Computed values

Calculations on amorphous In₂O₃–Ga₂O₃–SnO₂–WO₃ (44.4 mol% In₂O₃, 16.9 mol% Ga₂O₃, 22.6 mol% SnO₂, 16.1 mol% WO₃) with r²SCAN+rVV10 (remark: a learned potential made the glass) yield an optical relative permittivity ε_opt of 4.27 and a static dielectric constant of 18.3.